First-principles data

Crystal & Symmetry & Functional & Remark & Result \\
\hline
rhombohedral ordered Mg₀.₅Cd₀.₅Te & R3m, rhombohedral & r2SCAN and r2SCAN+rVV10 & signs depend on the cell's orientation & Pockels tensor component r33 3.35 pm/V; Pockels tensor component r22 -3.28 pm/V; Pockels tensor component r13 -2.17 pm/V; Pockels tensor component r51 -2.13 pm/V \\
orthorhombic Ca₂CdAs₂ & Cmc2₁, orthorhombic & r2SCAN and r2SCAN+rVV10 & signs depend on the cell's orientation & Pockels tensor component r33 2.97 pm/V; Pockels tensor component r51 -0.83 pm/V; Pockels tensor component r23 0.71 pm/V; Pockels tensor component r13 0.55 pm/V; Pockels tensor component r42 0.01 pm/V \\
monoclinic ordered Hf₀.₅Ti₀.₅S₃ & Pm, monoclinic & r2SCAN and r2SCAN+rVV10 & signs depend on the cell's orientation & Pockels tensor component r33 4.43 pm/V; Pockels tensor component r42 -3.56 pm/V; Pockels tensor component r51 -1.23 pm/V; Pockels tensor component r13 -0.92 pm/V; Pockels tensor component r23 -0.75 pm/V; Pockels tensor component r62 -0.26 pm/V \\
melilite-type Sr₂ZnGe₂O₇ & - & DFT-r2SCAN & signs depend on the cell's orientation & Pockels tensor component r41 0.84 pm/V; Pockels tensor component r63 0.02 pm/V \\
hexagonal strontium hexaluminate & P6₃mc, hexagonal & DFT-r2SCAN & signs depend on the cell's orientation & Pockels tensor component r33 1.23 pm/V; Pockels tensor component r51 -0.15 pm/V; Pockels tensor component r13 0.08 pm/V \\
orthorhombic BaSi₆N₈ & Imm2, orthorhombic & DFT-r2SCAN & signs depend on the cell's orientation & Pockels tensor component r33 0.81 pm/V; Pockels tensor component r23 -0.34 pm/V; Pockels tensor component r42 -0.24 pm/V; Pockels tensor component r51 0.17 pm/V; Pockels tensor component r13 -0.12 pm/V \\
orthorhombic germanium diselenide & Fdd2, orthorhombic & r2SCAN and r2SCAN+rVV10 & signs depend on the cell's orientation & Pockels tensor component r51 6.65 pm/V; Pockels tensor component r13 4.67 pm/V; Pockels tensor component r33 2.67 pm/V; Pockels tensor component r23 -2.53 pm/V; Pockels tensor component r42 -2.42 pm/V \\
rhombohedral calcium zirconium oxide & R3c, rhombohedral & DFT-r2SCAN & signs depend on the cell's orientation & Pockels tensor component r33 9.58 pm/V; Pockels tensor component r51 1.44 pm/V; Pockels tensor component r13 1.35 pm/V; Pockels tensor component r22 -1.10 pm/V \\
YZrF7 & P21 & DFT-r2SCAN & signs depend on the cell's orientation & Pockels tensor component r63 -0.03 pm/V; Pockels tensor component r61 0.01 pm/V \\
gamma-lithium orthothiophosphate & - & DFT-r2SCAN & signs depend on the cell's orientation & Pockels tensor component r42 -0.92 pm/V; Pockels tensor component r51 -0.75 pm/V; Pockels tensor component r13 -0.69 pm/V; Pockels tensor component r23 -0.68 pm/V; Pockels tensor component r33 0.56 pm/V \\
orthorhombic strontium orthogermanate & Pna2₁, orthorhombic & DFT-r2SCAN & signs depend on the cell's orientation & Pockels tensor component r33 0.52 pm/V; Pockels tensor component r13 -0.42 pm/V; Pockels tensor component r42 -0.16 pm/V; Pockels tensor component r23 -0.13 pm/V; Pockels tensor component r51 0.01 pm/V \\
orthorhombic Ca₃Sn₂O₇ & Cmc2₁, orthorhombic & DFT-r2SCAN & signs depend on the cell's orientation & Pockels tensor component r33 -0.93 pm/V; Pockels tensor component r42 0.30 pm/V; Pockels tensor component r13 0.21 pm/V; Pockels tensor component r23 -0.21 pm/V; Pockels tensor component r51 0.17 pm/V \\